Within r²SCAN, MgAu2Zn2 (I4/mmm) is found to have a convex hull distance ΔE_hull of 36 meV atom⁻¹, an E_coh of 2.63 eV per atom, an electronic density of states at the Fermi level N(E_F) of 0.28 per eV per atom, a bare electronic specific heat coefficient γ of 3.30 mJ/(mol K²), a mass density of 10.47 g/cc and a ΔH_f (incl. SOC) of -0.344 eV per atom.
Within r²SCAN, Ni₃Sr₂Ge₂ (Pmma, No. 51) is found to have a convex hull distance ΔE_hull of 41 meV atom⁻¹, an E_coh of 4.05 eV per atom, an electronic density of states at the Fermi level N(E_F) of 0.61 per eV per atom, a bare electronic specific heat coefficient γ of 10.01 mJ/(mol K²) and a mass density of 6.00 g/cc.
Ga₄Nb₃Zr₂ (P2₁/c, No. 14) was studied in r²SCAN, where its convex hull distance ΔE_hull equals 0.0 meV atom⁻¹, its E_coh equals 5.25 eV per atom, its electronic density of states at the Fermi level N(E_F) equals 0.54 per eV per atom, its bare electronic specific heat coefficient γ equals 11.52 mJ/(mol K²) and its mass density equals 7.64 g/cc.
CuNi₂Ir₃ (P4mm, No. 99) was studied in PBEsol+DMFT, where its electronic specific heat coefficient C_el/T equals 24.672 mJ/(mol K²).
NiCoCaGe₂ (I4̄m2, No. 119) was studied in PBEsol+DMFT, where its electronic specific heat coefficient C_el/T equals 14.705 mJ/(mol K²).
Within r²SCAN, Ga₂In₆Ag (C2/m, No. 12) is found to have an E_coh of 2.50 eV per atom, an electronic density of states at the Fermi level N(E_F) of 0.36 per eV per atom, a bare electronic specific heat coefficient γ of 7.65 mJ/(mol K²) and a mass density of 7.20 g/cc.
Within r²SCAN, ScNi4Zn8 (I4/mmm) is found to have a convex hull distance ΔE_hull of 0.0 meV atom⁻¹, an E_coh of 2.94 eV per atom, an electronic density of states at the Fermi level N(E_F) of 0.50 per eV per atom, a bare electronic specific heat coefficient γ of 15.2 mJ/(mol K²) and a mass density of 7.69 g/cc.
Pd₅Au (C2/m, No. 12) (pressure: 16 GPa) was studied in PBEsol+DMFT, where its electronic specific heat coefficient C_el/T equals 26.478 mJ/(mol K²).